Simulation summary

orthorhombic Sr$_{2}$VMoO$_{6}$ (space group Fmm2) by r2SCAN+U shifted to the HSE06 gap → calculated absorption threshold measured from the band-gap energy 0.35 eV, optical absorption edge at 10 μm⁻¹ (direct transitions only) 1.51 eV, coefficient of direct absorption for 589 nm light 54 per μm, η$_{max}$ of an ideal 0.5 μm thick solar cell (direct transitions only) 23.4 %
triclinic Mn$_{12}$O$_{7}$F$_{17}$ (space group P1) by r2SCAN+U shifted to the HSE06 gap → calculated absorption threshold measured from the band-gap energy 0.14 eV, optical absorption edge at 10 μm⁻¹ (direct transitions only) 1.76 eV, η$_{max}$ of an ideal 0.5 μm thick solar cell (direct transitions only) 26.3 %
rhombohedral CsK$_{2}$Au$_{3}$Bi$_{2}$ (space group R$\bar{3}$m) by r2SCAN shifted to the HSE06 gap with spin–orbit coupling → calculated absorption threshold measured from the band-gap energy 0.13 eV, optical absorption edge at 10 μm⁻¹ (direct transitions only) 1.62 eV, coefficient of direct absorption for 589 nm light 37 per μm, η$_{max}$ of an ideal 0.5 μm thick solar cell (direct transitions only) 26.7 %
triclinic CaLaMnSnO$_{6}$ (space group P1) by r2SCAN+U shifted to the HSE06 gap → calculated absorption threshold measured from the band-gap energy 0.43 eV, optical absorption edge at 10 μm⁻¹ (direct transitions only) 3.00 eV, coefficient of direct absorption for 589 nm light 0.00 per μm, η$_{max}$ of an ideal 0.5 μm thick solar cell (direct transitions only) 5.4 %
LiInWF6 (space group C2/c) by r2SCAN+U shifted to the HSE06 gap → calculated absorption threshold measured from the band-gap energy 0.07 eV, optical absorption edge at 10 μm⁻¹ (direct transitions only) 4.08 eV, coefficient of direct absorption for 589 nm light 0.11 per μm, η$_{max}$ of an ideal 0.5 μm thick solar cell (direct transitions only) 8.1 %
orthorhombic La$_{2}$BiAs$_{3}$ (space group Imm2) by r2SCAN+rVV10 shifted to the HSE06 gap → calculated absorption threshold measured from the band-gap energy 0.33 eV, coefficient of direct absorption for 589 nm light 55 per μm, η$_{max}$ of an ideal 0.5 μm thick solar cell (direct transitions only) 4.5 %
rhombohedral NaTl$_{3}$Np$_{3}$S$_{8}$ (space group R$\bar{3}$m) by r2SCAN+rVV10 shifted to the HSE06 gap → calculated absorption threshold measured from the band-gap energy 0.43 eV, optical absorption edge at 10 μm⁻¹ (direct transitions only) 2.98 eV, coefficient of direct absorption for 589 nm light 0.00 per μm, η$_{max}$ of an ideal 0.5 μm thick solar cell (direct transitions only) 13.0 %
rhombohedral Cs$_{4}$CdP$_{2}$ (space group R$\bar{3}$m) by r2SCAN+rVV10 shifted to the HSE06 gap → calculated absorption threshold measured from the band-gap energy 0.78 eV, optical absorption edge at 10 μm⁻¹ (direct transitions only) 2.47 eV, coefficient of direct absorption for 589 nm light 0.17 per μm, η$_{max}$ of an ideal 0.5 μm thick solar cell (direct transitions only) 11.5 %
Sc6IrO12 (space group R-3) by r2SCAN shifted to the HSE06 gap → calculated absorption threshold measured from the band-gap energy 0.10 eV, optical absorption edge at 10 μm⁻¹ (direct transitions only) 2.45 eV, coefficient of direct absorption for 589 nm light 0.00 per μm, η$_{max}$ of an ideal 0.5 μm thick solar cell (direct transitions only) 16.9 %
monoclinic Sc$_{2}$BrCl$_{2}$ (space group C2/m) by r2SCAN+rVV10 shifted to the HSE06 gap → calculated absorption threshold measured from the band-gap energy 0.10 eV, optical absorption edge at 10 μm⁻¹ (direct transitions only) 1.46 eV, coefficient of direct absorption for 589 nm light 30 per μm, η$_{max}$ of an ideal 0.5 μm thick solar cell (direct transitions only) 29.4 %
monoclinic Ti$_{2}$CoRhSb$_{2}$ (space group Pm) by r2SCAN shifted to the HSE06 gap → calculated absorption threshold measured from the band-gap energy 0.69 eV, optical absorption edge at 10 μm⁻¹ (direct transitions only) 2.05 eV, coefficient of direct absorption for 589 nm light 15 per μm, η$_{max}$ of an ideal 0.5 μm thick solar cell (direct transitions only) 16.2 %
triclinic Ca$_{2}$Mo$_{3}$O$_{8}$ (space group P$\bar{1}$) by r2SCAN+U shifted to the HSE06 gap → calculated absorption threshold measured from the band-gap energy 0.27 eV, optical absorption edge at 10 μm⁻¹ (direct transitions only) 3.89 eV, coefficient of direct absorption for 589 nm light 4.8 per μm, η$_{max}$ of an ideal 0.5 μm thick solar cell (direct transitions only) 21.1 %
SeF (space group P1) by r2SCAN+rVV10 shifted to the HSE06 gap → calculated absorption threshold measured from the band-gap energy 0.31 eV, optical absorption edge at 10 μm⁻¹ (direct transitions only) 2.58 eV, coefficient of direct absorption for 589 nm light 0.00 per μm, η$_{max}$ of an ideal 0.5 μm thick solar cell (direct transitions only) 13.1 %
orthorhombic In$_{3}$AsO$_{7}$ (space group C222$_{1}$) by r2SCAN shifted to the HSE06 gap → calculated absorption threshold measured from the band-gap energy 1.11 eV, optical absorption edge at 10 μm⁻¹ (direct transitions only) 4.31 eV, coefficient of direct absorption for 589 nm light 0.00 per μm, η$_{max}$ of an ideal 0.5 μm thick solar cell (direct transitions only) 1.9 %
monoclinic InCrCl$_{4}$ (space group C2/c) by r2SCAN+U+rVV10 shifted to the HSE06 gap → calculated absorption threshold measured from the band-gap energy 0.05 eV, optical absorption edge at 10 μm⁻¹ (direct transitions only) 3.77 eV, coefficient of direct absorption for 589 nm light 0.00 per μm, η$_{max}$ of an ideal 0.5 μm thick solar cell (direct transitions only) 14.8 %
beta-ZrI$_{2}$ by r2SCAN+rVV10 shifted to the HSE06 gap → calculated absorption threshold measured from the band-gap energy 0.16 eV, optical absorption edge at 10 μm⁻¹ (direct transitions only) 0.97 eV, coefficient of direct absorption for 589 nm light 15 per μm, η$_{max}$ of an ideal 0.5 μm thick solar cell (direct transitions only) 19.8 %
monoclinic PtGeSe$_{4}$ (space group C2/m) by r2SCAN+rVV10 shifted to the HSE06 gap → calculated absorption threshold measured from the band-gap energy 0.43 eV, optical absorption edge at 10 μm⁻¹ (direct transitions only) 1.62 eV, coefficient of direct absorption for 589 nm light 33 per μm, η$_{max}$ of an ideal 0.5 μm thick solar cell (direct transitions only) 20.7 %
monoclinic ordered Cs$_{1.5}$Rb$_{0.5}$ReO$_{4}$ (space group C2/m) by r2SCAN shifted to the HSE06 gap → calculated absorption threshold measured from the band-gap energy 0.02 eV, optical absorption edge at 10 μm⁻¹ (direct transitions only) 4.65 eV, coefficient of direct absorption for 589 nm light 0.00 per μm, η$_{max}$ of an ideal 0.5 μm thick solar cell (direct transitions only) 9.7 %
monoclinic Cs$_{2}$HgOsF$_{6}$ (space group C2/m) by r2SCAN shifted to the HSE06 gap → calculated absorption threshold measured from the band-gap energy 2.06 eV, optical absorption edge at 10 μm⁻¹ (direct transitions only) 4.44 eV, coefficient of direct absorption for 589 nm light 0.00 per μm, η$_{max}$ of an ideal 0.5 μm thick solar cell (direct transitions only) 1.3 %
Ta2WO6 (space group P42/mnm) by r2SCAN+U shifted to the HSE06 gap → calculated absorption threshold measured from the band-gap energy 0.54 eV, η$_{max}$ of an ideal 0.5 μm thick solar cell (direct transitions only) 18.0 %
tetragonal Zr$_{2}$Ni$_{2}$InSb (space group I$\bar{4}$2d) by r2SCAN shifted to the HSE06 gap → calculated absorption threshold measured from the band-gap energy 0.08 eV, optical absorption edge at 10 μm⁻¹ (direct transitions only) 1.24 eV, coefficient of direct absorption for 589 nm light 48 per μm, η$_{max}$ of an ideal 0.5 μm thick solar cell (direct transitions only) 17.1 %
hexagonal ordered InTe$_{0.5}$Se$_{0.5}$ (space group P$\bar{6}$m2) by r2SCAN+rVV10 shifted to the HSE06 gap → calculated absorption threshold measured from the band-gap energy 0.06 eV, optical absorption edge at 10 μm⁻¹ (direct transitions only) 2.88 eV, coefficient of direct absorption for 589 nm light 3.3 per μm, η$_{max}$ of an ideal 0.5 μm thick solar cell (direct transitions only) 20.3 %
triclinic Co$_{2}$GeO$_{3}$ (space group P$\bar{1}$) by r2SCAN+U shifted to the HSE06 gap → calculated absorption threshold measured from the band-gap energy 0.25 eV, optical absorption edge at 10 μm⁻¹ (direct transitions only) 3.23 eV, coefficient of direct absorption for 589 nm light 0.00 per μm, η$_{max}$ of an ideal 0.5 μm thick solar cell (direct transitions only) 6.2 %
BaMnPF (space group P4/nmm) by r2SCAN shifted to the HSE06 gap → calculated absorption threshold measured from the band-gap energy 0.00 eV, optical absorption edge at 10 μm⁻¹ (direct transitions only) 2.54 eV, coefficient of direct absorption for 589 nm light 6.6 per μm, η$_{max}$ of an ideal 0.5 μm thick solar cell (direct transitions only) 24.3 %
trigonal ordered Mg$_{0.5}$Hg$_{0.5}$S (space group P3m1) by r2SCAN shifted to the HSE06 gap → calculated absorption threshold measured from the band-gap energy 0.05 eV, optical absorption edge at 10 μm⁻¹ (direct transitions only) 3.04 eV, coefficient of direct absorption for 589 nm light 3.9 per μm, η$_{max}$ of an ideal 0.5 μm thick solar cell (direct transitions only) 25.6 %
K2Zn2MnTe4 (space group C2/m) by r2SCAN+rVV10 shifted to the HSE06 gap → calculated absorption threshold measured from the band-gap energy 1.07 eV, optical absorption edge at 10 μm⁻¹ (direct transitions only) 3.30 eV, coefficient of direct absorption for 589 nm light 0.052 per μm, η$_{max}$ of an ideal 0.5 μm thick solar cell (direct transitions only) 6.9 %
rhombohedral Cs$_{2}$K$_{2}$HgBi$_{2}$ (space group R$\bar{3}$m) by r2SCAN+rVV10 shifted to the HSE06 gap → calculated absorption threshold measured from the band-gap energy 0.71 eV, optical absorption edge at 10 μm⁻¹ (direct transitions only) 2.03 eV, η$_{max}$ of an ideal 0.5 μm thick solar cell (direct transitions only) 16.6 %
IrBiSb (space group P21/c) by r2SCAN shifted to the HSE06 gap with spin–orbit coupling → calculated absorption threshold measured from the band-gap energy 0.43 eV, optical absorption edge at 10 μm⁻¹ (direct transitions only) 0.99 eV, coefficient of direct absorption for 589 nm light 45 per μm, η$_{max}$ of an ideal 0.5 μm thick solar cell (direct transitions only) 2.6 %
triclinic NbV$_{5}$(PO$_{4}$)$_{6}$ (space group P1) by r2SCAN+U shifted to the HSE06 gap → calculated absorption threshold measured from the band-gap energy 0.21 eV, optical absorption edge at 10 μm⁻¹ (direct transitions only) 2.62 eV, coefficient of direct absorption for 589 nm light 1.7 per μm, η$_{max}$ of an ideal 0.5 μm thick solar cell (direct transitions only) 15.7 %
tetragonal Fr$_{2}$GeCl$_{4}$ (space group I4/mmm) by r2SCAN+rVV10 shifted to the HSE06 gap → calculated absorption threshold measured from the band-gap energy 0.00 eV, optical absorption edge at 10 μm⁻¹ (direct transitions only) 2.29 eV, coefficient of direct absorption for 589 nm light 0.00 per μm, η$_{max}$ of an ideal 0.5 μm thick solar cell (direct transitions only) 18.5 %
monoclinic Tl$_{3}$LaCe$_{2}$Se$_{6}$ (space group C2/m) by r2SCAN+rVV10 shifted to the HSE06 gap → calculated absorption threshold measured from the band-gap energy 0.49 eV, optical absorption edge at 10 μm⁻¹ (direct transitions only) 4.41 eV, coefficient of direct absorption for 589 nm light 0.00 per μm, η$_{max}$ of an ideal 0.5 μm thick solar cell (direct transitions only) 4.4 %
hexagonal ordered W$_{0.25}$Mo$_{0.75}$Te$_{0.5}$Se$_{1.5}$ (space group P$\bar{6}$m2) by r2SCAN+rVV10 shifted to the HSE06 gap → calculated absorption threshold measured from the band-gap energy 0.58 eV, optical absorption edge at 10 μm⁻¹ (direct transitions only) 1.78 eV, coefficient of direct absorption for 589 nm light 24 per μm, η$_{max}$ of an ideal 0.5 μm thick solar cell (direct transitions only) 17.2 %